Computed values

ordered MnAl0.75Ga0.25Ge in I4mm, tetragonal; hybrid DFT (HSE06) (remark: doubtful); unit cell volume 403.5 Å³; number of atoms in the cell 24
GeHfP4Sn2 in Cm, monoclinic; PET-OMAD-S (machine-learned potential); unit cell volume 408.4 Å³; number of formula units Z 2
Ag4AlGa3Se8 in P1, triclinic; DFT (PBEsol); unit-cell volume 388.2 Å³; number of formula units Z 1
Ag4AuRu3(SO4)8 in P-1; hybrid DFT (HSE06); volume of the conventional unit cell (Z = 1) 663.8 Å³
AlHf4N5 in P3m1, trigonal; DFT (r2SCAN); unit cell volume 115.4 Å³; number of formula units Z 1
Pt2SrTi2 in I4/mmm, tetragonal; PET-OMat-S (machine-learned potential); unit cell volume 212.9 Å³; number of formula units Z 2; volume per atom 21.29 Å³
ScSi4TiZr4 in P4/m, tetragonal; PET-OMat-S (machine-learned potential); cell volume 182.9 Å³; number of formula units Z 1; volume per atom 18.29 Å³
W2RhCu in I4/mmm; DFT (PBEsol); cell volume V (8 atoms) 112.5 Å³
monoclinic magnesium tungstate; AM05; conventional cell volume 133.7 Å³; number of atoms in the cell 12; volume per atom 11.14 Å³
MgZr3 in I4/mmm, tetragonal; hybrid DFT (HSE06); volume of the conventional unit cell 179.7 Å³; number of atoms in the cell 8; volume per atom 22.46 Å³
rutile tungsten dioxide; DFT (PBEsol); volume of the conventional unit cell 65.57 Å³; number of atoms in the cell 6; volume per atom 10.93 Å³
K2LaO6Ru in Fm-3m, cubic; DFT (PBEsol); cell volume (40 atoms) 603.4 Å³; volume per atom 15.08 Å³
HfSSe in P-3m1, trigonal; optB88-vdW; unit-cell volume 144.0 Å³; number of atoms in the cell 6; volume per atom 24.00 Å³
AlSc3 in I4/mmm, tetragonal; DFT (r2SCAN); cell volume 174.7 Å³; number of formula units Z 2; volume per atom 21.84 Å³
NaHSe in P21/m; hybrid DFT (HSE06); unit cell volume 118.2 Å³; number of atoms in the cell 6
CuScSnS3 in Cmc21; hybrid DFT (HSE06); cell volume (Z = 4) 492.5 Å³
NaCl-type neodymium monoxide; DFT (PBE); unit cell volume 127.6 Å³; number of formula units Z 4
PdRb2Se2 in Immm, orthorhombic; hybrid DFT (HSE06); volume of the unit cell 298.4 Å³; number of formula units Z 2; volume per atom 29.84 Å³
lithium orthothiostannate in Pnma, orthorhombic; DFT (r2SCAN); unit cell volume 713.9 Å³; number of atoms in the cell 36
Cl6K2NaU in Fm-3m, cubic; OFR2; volume of the conventional unit cell (40 atoms) 1209 Å³
CrCsO6S in P312, trigonal; DFT (PBEsol); volume of the unit cell (9 atoms) 129.1 Å³
GaIr2Zn in Fm-3m, cubic; DFT (r2SCAN); cell volume V (Z = 4) 218.8 Å³
L12 Au3Pt; DFT (r2SCAN); unit cell volume (4 atoms) 67.65 Å³; volume per atom 16.91 Å³
As2BaCdSr in Cmc21, orthorhombic; DFT (LDA); volume of the unit cell 574.9 Å³; number of atoms in the cell 20
InTe3 in Im-3m, cubic; r2SCAN+rVV10; unit cell volume (Z = 2) 247.0 Å³
Br3Cd in C2, monoclinic; PET-OMAD-S (machine-learned potential); unit cell volume (Z = 4) 577.0 Å³
Au9Nb2V in P-3m1, trigonal; DFT (r2SCAN); cell volume V 213.3 Å³; number of atoms in the cell 12
Sc2SeTe2 in Immm, orthorhombic; DFT (r2SCAN); volume of the unit cell 281.2 Å³; number of atoms in the cell 10
CoPt4 in R-3m, rhombohedral; DFT (r2SCAN); unit-cell volume (hexagonal axes) 219.0 Å³; number of formula units Z 3; volume per atom 14.60 Å³
Pd5Si in C2/m; DFT (r2SCAN); cell volume V (Z = 2) 175.6 Å³
GeNa4O3 in Cc, monoclinic; DFT (r2SCAN); cell volume V (Z = 4) 483.5 Å³
AuRuZr4 in P4/mmm, tetragonal; PET-OMat-S (machine-learned potential); volume of the conventional unit cell (Z = 1) 121.5 Å³